Calculated properties

DFT-PBE predicts that the copper nickel oxide Cu$_5$NiO$_8$ (space group No. 166) (remark: another spin order may be lower) has a total magnetic moment of 3.84 μB/formula unit. DFT-r2SCAN predicts that the Cs-Rb-Au compound CsRbAu (space group No. 63) has a net moment m per formula unit of 0.00 μB. r2SCAN+rVV10 gives Cs2SiI4 (space group Fmm2) a total magnetic moment of 0.00 μB per formula unit. DFT-r2SCAN gives the niobium sulfide Nb$_2$S$_3$ (space group No. 12) a magnetic moment of 0.09 μB per formula unit. PBEsol+SOC gives CsRbOsCl$_4$Br$_2$ (space group No. 119) (remark: another spin order may be lower) a total magnetic moment per formula unit of 1.45 μB. DFT-r2SCAN gives LaCu4AsP2 (space group P4/nmm) a net magnetic moment of 0.00 μB/formula unit. r2SCAN+U gives the sodium lead plutonium bromide NaPb$_2$PuBr$_8$ (space group No. 2) a net moment m per formula unit of 5.00 μB. DFT-HSE06 predicts that Ge2Si (space group P-62m) has a total spin moment of 0.00 μB/formula unit. r2SCAN+rVV10 gives Sr2Sb2O2Se3 (space group C2/m) a net moment per formula unit of 0.00 μB. DFT (LDA) predicts that the Ta-Mn-Ni compound TaMnNi$_6$ (space group No. 123) has a magnetic moment per formula unit of 4.29 μB. DFT-r2SCAN gives the chromium titanium vanadium telluride CrTiVTe$_4$ (space group No. 8) a total magnetic moment per formula unit of 7.0 μB. DFT-PBEsol gives the nickel palladium indium telluride Ni$_2$Pd$_{11}$InTe$_4$ (space group No. 123) a net moment of 0.00 μB/formula unit. DFT-r2SCAN predicts that Ag2HfIrO5 (space group No. 36) (remark: the magnetic order is undecided) has a magnetic moment of 0.00 μB per formula unit. DFT-r2SCAN predicts that Ti$_3$GeO$_8$ (space group No. 10) has a net moment m per formula unit of 0.00 μB. DFT-r2SCAN gives CaTiO3 (space group R3c) a magnetic moment per formula unit of 0.00 μB. r2SCAN+rVV10 gives HfAsH (space group No. 187) a magnetic moment of 0.00 μB per formula unit. r2SCAN+rVV10 predicts that Zn$_2$TeSe (space group No. 160) has a net moment per formula unit of 0.00 μB. DFT-r2SCAN gives the Co-Pt-Zn compound CoPt$_4$Zn (space group No. 123) a total magnetic moment of 2.8 μB/formula unit. DFT-r2SCAN gives the niobium carbide Nb$_6$C (space group No. 11) a net moment of 0.00 μB/formula unit. PBE0 gives GdRu2 (space group P63/mmc) a total magnetic moment of 5.71 μB per formula unit. r2SCAN+rVV10 gives the scandium cobalt carbide Sc$_3$CoC$_4$ (space group No. 71) a total spin moment of 0.00 μB/formula unit. DFT-r2SCAN predicts that Cs$_2$Eu$_2$AsSb (space group No. 99) (remark: another spin order may be lower) has a total spin moment per formula unit of 14.00 μB. r2SCAN+rVV10 gives Hf2CrPt (space group P4/mmm) a net moment per formula unit of 0.79 μB. r2SCAN0 predicts that MnNb2O6 (space group Pbcn) (remark: in its own antiferromagnetic order) has a net magnetic moment of 0.00 μB per formula unit. DFT-r2SCAN gives the potassium thallium zinc fluoride K$_8$Tl$_3$Zn$_2$F$_{15}$ (space group No. 107) a magnetic moment per formula unit of 0.00 μB. DFT-r2SCAN predicts that the nickel iridium phosphide NiIrP (space group No. 62) has a magnetic moment per formula unit of 0.00 μB. r2SCAN+rVV10 predicts that LiAlSiSe$_4$ (space group No. 23) has a magnetic moment of 0.00 μB per formula unit. DFT-r2SCAN gives ScVFe4Si4 (space group Pmc21) a total magnetic moment of 0.00 μB/formula unit. DFT-r2SCAN gives the hafnium zirconium vanadium selenide Hf$_2$Zr$_2$VSe$_{10}$ (space group No. 12) (remark: another spin order may be lower) a net moment of 1.22 μB/formula unit. HISS gives the Ni-Rh-Al compound Ni$_2$RhAl (space group No. 123) (remark: doubtful: it relaxed to a cell whose proportions differ from the given one's by over 8%; another spin order may be lower) a magnetic moment of 1.52 μB/formula unit. DFT-r2SCAN gives LuV$_{31}$C$_{31}$H (space group No. 8) a total spin moment of 0.00 μB/formula unit. DFT-r2SCAN gives YGe2N3 (space group Cmce) a M$_{tot}$ of 0.00 μB per formula unit.